First-principles data

## TlCdI₃ in No. 62, (001)-oriented surface
DFT (r2SCAN) results
surface semilocal EA: 3.54 eV
surface semilocal ionization energy: 6.13 eV